K3Np3HfS8 in R-3m; HSE06; theoretical smallest valence-to-conduction band separation at the same k-point: 1.03 eV